Simulation summary

A (11-20) slab of Fe (P6/mmm, No. 191) (7.6 Å thick layer) was studied in PBEsol+DMFT, where its electronic specific heat coefficient C<sub>el</sub>/T equals 10.71 mJ/(mol K²).
NiIr<sub>5</sub> (Pmmn, No. 59) was studied in r2SCAN, where its convex hull distance ΔE<sub>hull</sub> equals 38 meV atom⁻¹, its cohesive energy equals 6.68 eV atom⁻¹, its electronic DOS g(E<sub>F</sub>) equals 1.17 per eV per atom, its γ<sub>band</sub> equals 16.56 mJ/(mol K²), its theoretical density equals 20.62 g/cc and its energy of formation including the spin-orbit interaction equals 0.020 eV atom⁻¹.
Mg<sub>2</sub>ZrAu<sub>3</sub> (P4/mmm, No. 123) was studied in r2SCAN, where its convex hull distance ΔE<sub>hull</sub> equals 33 meV atom⁻¹, its cohesive energy equals 3.83 eV atom⁻¹, its electronic DOS g(E<sub>F</sub>) equals 0.42 per eV per atom, its γ<sub>band</sub> equals 5.94 mJ/(mol K²), its theoretical density equals 11.07 g/cc and its energy of formation including the spin-orbit interaction equals -0.614 eV atom⁻¹.
Within r2SCAN, NaSm<sub>3</sub>GeS<sub>7</sub> (P6<sub>3</sub>, No. 173) is found to have a S<sub>vib</sub> at 50 K of 34 J/(mol K), a S<sub>vib</sub> at 100 K of 113 J/(mol K), a S<sub>vib</sub> at 200 K of 257 J/(mol K), a S<sub>vib</sub> at 298 K of 361 J/(mol K), a S<sub>vib</sub> at 600 K of 560 J/(mol K) and a S<sub>vib</sub> at 1000 K of 710 J/(mol K).
Ba<sub>2</sub>Pt<sub>6</sub>BP (R-3m, No. 166) was studied in r2SCAN, where its convex hull distance ΔE<sub>hull</sub> equals 77 meV atom⁻¹, its cohesive energy equals 5.51 eV atom⁻¹, its electronic DOS g(E<sub>F</sub>) equals 0.37 per eV per atom, its γ<sub>band</sub> equals 8.6 mJ/(mol K²), its theoretical density equals 12.98 g/cc and its energy of formation including the spin-orbit interaction equals -0.693 eV atom⁻¹.
HfCo<sub>2</sub>Ga (Fm-3m, No. 225) (uniaxial strain ∥ [111]: -3%) was studied in PBEsol+DMFT, where its electronic specific heat coefficient C<sub>el</sub>/T equals 23.764 mJ/(mol K²).
Within r²SCAN, harmonic, CaRhIr (Cmcm) is found to have a r2SCAN first phonon gap ω<sub>top</sub>/ω<sub>bottom</sub> (no gap = 1) of 1, a phonon zero-point energy computed with the r2SCAN functional of 28.7 meV atom⁻¹ and a S<sub>vib</sub>(298 K, r2SCAN) of 103.8 J/(mol K).
MgSe2O7 (P-1) was studied in r2SCAN, where its isochoric heat capacity C<sub>V</sub> at T = 50 K equals 36 J/(mol K), its isochoric heat capacity C<sub>V</sub> at T = 100 K equals 81 J/(mol K), its isochoric heat capacity C<sub>V</sub> at T = 200 K equals 144 J/(mol K), its isochoric heat capacity C<sub>V</sub> at T = 298 K equals 178 J/(mol K), its isochoric heat capacity C<sub>V</sub> at T = 600 K equals 223 J/(mol K) and its isochoric heat capacity C<sub>V</sub> at T = 1000 K equals 239 J/(mol K).